Computed values

crystal & space group & system & theory & remark & magnetic moment per atom [Bohr magnetons per atom] & measured \\
\hline
FeW$_3$ & R$\bar{3}$m, rhombohedral & - & GGA-PBEsol & - & 0.00 & - \\
Ni$_2$PtCu$_3$ & P3m1, trigonal & - & v2-sregTM & - & 0.18 & - \\
Bi$_2$ZnAgNi & Cm, monoclinic & - & r²SCAN+rVV10 & - & 0.00 & - \\
NpBi$_3$K$_3$Se$_8$ & R$\bar{3}$m, rhombohedral & - & r²SCAN+rVV10 & - & 0.00 & - \\
Ti2RhAuAl2 & P-6m2 & - & r²SCAN & - & 0.00 & - \\
MoGd$_2$O$_6$ & I$\bar{4}$2m, tetragonal & pressure: 4 GPa & HSE & - & 1.56 & - \\
Ba$_2$C & P2$_1$/c, monoclinic & - & r²SCAN & - & 0.00 & - \\
WSc$_3$O$_7$ & C222$_1$, orthorhombic & - & r²SCAN+U & - & 0.00 & - \\
Sn$_2$ZnV$_2$ & P4/nmm, tetragonal & - & r²SCAN & - & 0.00 & - \\
TaNb4C5 & Immm & - & r²SCAN & - & 0.00 & - \\
L12 PtNi3 & Pm-3m & - & HSEsol & - & 0.71 & saturation moment per atom = 0.415 μB (Cu3Au type, 0 K, ordered state) \\
MoCsO$_2$F$_3$ & Imma, orthorhombic & - & r²SCAN+rVV10 & - & 0.00 & - \\
Mn$_4$NbMg & F$\bar{4}$3m, cubic & - & r²SCAN & - & 0.00 & - \\
TiAlLa$_3$S$_7$ & P6$_3$, hexagonal & - & r²SCAN & - & 0.17 & - \\
GaNbMn$_2$ & P4/mmm, tetragonal & - & r²SCAN & - & 0.00 & - \\
fergusonite praseodymium orthoniobate & - & - & HSE & 4f moments left out & 0.00 & - \\
TiAu2 & I4/mmm & +1.2% biaxial strain in the (100) plane & HSE & - & 0.27 & - \\
Mn$_7$C & Cmmm, orthorhombic & - & r²SCAN & the magnetic order is undecided & 0.00 & - \\
Ni$_3$Pt$_2$Mo$_3$Mn$_2$ & P4/mmm, tetragonal & +2% (110) biaxial strain, out-of-plane dimension fixed & r²SCAN & doubtful: the cells may be in different spin or electronic states, so their differences needn't come from the stated change & 0.98 & - \\
Ag$_2$LaO$_4$ & C2/c, monoclinic & - & r²SCAN & - & 0.00 & - \\
KMnC$_3$N$_3$ & P2$_1$/c, monoclinic & - & r²SCAN & - & 0.25 & - \\
Ir$_5$CrSc$_6$ & Immm, orthorhombic & pressure: 6 GPa & GGA-PBEsol & - & 0.23 & - \\
ZnRe$_3$Zr$_2$ & P6$_3$/mmc, hexagonal & - & r²SCAN & - & 0.00 & - \\
NiBa$_2$SeO$_6$ & Fm$\bar{3}$m, cubic & - & PBEsol+SOC & not the ground state & 0.20 & - \\